formula, symmetry, method, electron density of states mass [m_e], effective density of conduction states at 300 K [per cm³], distance to the next conduction band of its spin [eV], hole mass [m_e], hole density of states mass [m_e], effective density of valence states at 300 K [per cm³]
CrCuAgF6, No. 15, r2SCAN+U, 18, 2e+21, 0.00, 9.9, 7.2, 4.9e+20